Calculated properties

- Zr$_{4}$InC$_{2}$Te [P-6m2]: r2SCAN Te-site V$_{zz}$ 11.9 ×10²¹ V/m², η$_{Q}$(Te) 0.00
- ScPdGa$_{3}$ [Pm-3m]: r2SCAN Sc-site V$_{zz}$ 3.24 ×10²¹ V/m², η$_{Q}$(Sc) 0.00, Sc quadrupolar coupling magnitude 17.2 MHz, max. NQR freq. (Sc) 3.69 MHz, Pd-site V$_{zz}$ 2.64 ×10²¹ V/m², η$_{Q}$(Pd) 0.00